Calculated properties

| crystal | symmetry | theory | result |
|---|---|---|---|
| SrAu2O2 | I4_1/amd | r2SCAN | electron eff. mass (ab plane) 0.22 m0; effective mass of electrons along the crystallographic c axis 0.28 m0 |
| CoSnBr6 | C2/c | r2SCAN+U+rVV10 | effective mass of electrons along the crystallographic b axis 1.2 m0; electron effective mass along [100] 5.5 m0; effective mass of electrons along the crystallographic c axis 43 m0 |
| Na2RaCl4 | Cmcm | r2SCAN+rVV10 | electron effective mass along [100] 0.46 m0; effective mass of electrons along the crystallographic b axis 0.72 m0; effective mass of electrons along the crystallographic c axis 0.82 m0 |
| Dy2Mo3O10(SeO3)2·H2O | P2_1/m | r2SCAN | effective mass of electrons along the crystallographic b axis 0.68 m0; electron effective mass along [100] 28 m0 |
| FrSmO2 | R-3m | r2SCAN | electron eff. mass (ab plane) 0.37 m0; effective mass of electrons along the crystallographic c axis 0.72 m0 |
| Mo3SeCl7 | Cm | r2SCAN+U+rVV10 | electron effective mass at 2° from the c axis 6.0 m0; effective mass of electrons along the crystallographic b axis 12 m0 |
| CsFeBP3O11 | Pnma | r2SCAN+U | effective mass of electrons along the crystallographic c axis 13 m0; electron effective mass along [100] 26 m0 |
| AgFe2Br6Cl2 | P-1 | r2SCAN+U+rVV10 | me* at 16° from the ab-plane normal 10 m0; electron m* at 18° relative to the a axis 17 m0 |
| LiMgGa2Br5 | Cmc2_1 | r2SCAN+rVV10 | electron effective mass along [100] 0.48 m0; effective mass of electrons along the crystallographic c axis 0.52 m0; effective mass of electrons along the crystallographic b axis 5.0 m0 |
| Ta2O3(SeO4)2 | R-3m | r2SCAN+rVV10 | electron eff. mass (ab plane) 0.51 m0 |
| RbCdBrCl2 | P4/mmm | r2SCAN+rVV10 | electron eff. mass (ab plane) 0.27 m0; effective mass of electrons along the crystallographic c axis 0.23 m0 |
| C9H9FN2O | P-1 | r2SCAN+rVV10 | electron effective mass at 4° from the c axis 2.4 m0; electron effective mass at 12° from the normal to the ac plane 5.9 m0; electron eff. mass (2° off the (100) normal) 23 m0 |
| CsPO2S | P2_1/c | r2SCAN | electron eff. mass (5° off the (100) normal) 0.43 m0; effective mass of electrons along the crystallographic b axis 0.45 m0; electron effective mass at 5° from the c axis 0.50 m0 |
| KMgSbTe3 | P2_1/m | r2SCAN+rVV10 | effective mass of electrons along the crystallographic b axis 0.12 m0; electron m* at 8° relative to the a axis 0.46 m0; me* at 8° from the ab-plane normal 1.8 m0 |
| PbZrBr6 | C2/m | r2SCAN+rVV10 | effective electron mass at 4° to the [101] direction 0.86 m0; effective electron mass at 5° to the [10−1] direction 4.9 m0; effective mass of electrons along the crystallographic b axis 8.1 m0 |
| KAgPuTe3 | Cmcm | r2SCAN+rVV10 | effective mass of electrons along the crystallographic c axis 4.0 m0; electron effective mass along [100] 4.2 m0 |